{"formula": "CuPt-type InGaP₂", "xc": "HSEsol", "volume of the conventional unit cell (hexagonal axes) [Å³]": 269.2, "number of formula units Z": 3}
{"formula": "Co₅AlCu", "sg": "I4mm", "xc": "PET-OMat-S (machine-learned potential)", "volume of the conventional unit cell [Å³]": 158.2, "number of atoms in the cell": 14}
{"formula": "BiO(IO3)", "sg": "Pca21", "xc": "DFT (LDA)", "volume of the conventional unit cell [Å³]": 336.7, "number of atoms in the cell": 24}
{"formula": "α-NaFeO2-type KBiS₂", "xc": "r2SCAN+rVV10", "volume of the conventional unit cell (hexagonal axes) [Å³]": 321.7, "number of atoms in the cell": 12, "volume per atom [Å³]": 26.81}
{"formula": "AgIn2Sn2", "sg": "I4mm", "xc": "DFT-PBEsol", "volume of the conventional unit cell [Å³]": 238.6, "number of formula units Z": 2}
{"formula": "TlAsO3", "sg": "R-3", "xc": "DFT-r2SCAN", "volume of the conventional unit cell (hexagonal axes, 30 atoms) [Å³]": 504.9}
{"formula": "Mg₂GeO₂S₂", "sg": "Cm", "xc": "DFT-PBEsol", "volume of the conventional unit cell (28 atoms) [Å³]": 423.6}
{"formula": "BaAgGaGe₂", "sg": "I4̄m2", "xc": "optPBE-vdW", "volume of the conventional unit cell [Å³]": 239.2, "number of formula units Z": 2}
{"formula": "clinopyroxene NaInGe₂O₆", "xc": "DFT-r2SCAN", "volume of the conventional unit cell [Å³]": 502.8, "number of formula units Z": 4}
{"formula": "MnBr3", "sg": "R-3c", "xc": "DFT-r2SCAN", "volume of the conventional unit cell (hexagonal axes) [Å³]": 634.6, "number of atoms in the cell": 24}
{"formula": "BaMgGe", "sg": "Cmcm", "xc": "DFT-PBEsol", "volume of the conventional unit cell [Å³]": 354.6, "number of formula units Z": 4}
{"formula": "Ti₄ZnInN₂", "sg": "P6̄m2", "xc": "DFT-PBEsol", "volume of the conventional unit cell (Z = 1) [Å³]": 107.1, "volume per atom [Å³]": 13.39}
{"formula": "LaCo₉Si₄", "sg": "I4/mcm", "xc": "DFT-r2SCAN", "volume of the conventional unit cell [Å³]": 693.3, "number of formula units Z": 4}
{"formula": "RbKCa₂Sb₂", "sg": "P4mm", "xc": "PET-OMat-S (machine-learned potential)", "volume of the conventional unit cell [Å³]": 243.9, "number of formula units Z": 1, "volume per atom [Å³]": 40.65}
{"formula": "La₆Tl₃In", "sg": "Pmm2", "xc": "DFT-HSE06", "volume of the conventional unit cell (Z = 1) [Å³]": 333.2}
{"formula": "Ag₂CdSiSe₄", "sg": "Pmn2₁", "xc": "DFT-HSE06", "volume of the conventional unit cell (16 atoms) [Å³]": 414.7, "volume per atom [Å³]": 25.92}
{"formula": "Pt3Te26", "sg": "C2/m", "xc": "r2SCAN+rVV10", "volume of the conventional unit cell [Å³]": 1866, "number of formula units Z": 2, "volume per atom [Å³]": 32.17}
{"formula": "LiYSn", "sg": "P6₃mc", "xc": "optB86b-vdW", "volume of the conventional unit cell (Z = 2) [Å³]": 136.4}
{"formula": "B2 PtAl", "sg": "Pm3̄m", "xc": "DFT-PBEsol", "volume of the conventional unit cell (Z = 1) [Å³]": 28.78, "volume per atom [Å³]": 14.39}
{"formula": "AlTe₂", "sg": "P3̄m1", "xc": "rev-vdW-DF2", "volume of the conventional unit cell [Å³]": 85.26, "number of formula units Z": 1}
{"formula": "GeC7", "sg": "P-43m", "xc": "GFN1-xTB (tight binding)", "volume of the conventional unit cell [Å³]": 57.07, "number of formula units Z": 1}
{"formula": "LiHg₂TlSe₂O₂", "sg": "C2", "xc": "DFT-PBEsol", "volume of the conventional unit cell (16 atoms) [Å³]": 327.1, "volume per atom [Å³]": 20.44}
{"formula": "MgSnO3", "sg": "R32", "xc": "DFT-PBEsol", "volume of the conventional unit cell (hexagonal axes) [Å³]": 339.4, "number of formula units Z": 6}
{"formula": "SrYPt₂", "sg": "Amm2", "xc": "DFT-r2SCAN", "volume of the conventional unit cell [Å³]": 192.5, "number of formula units Z": 2}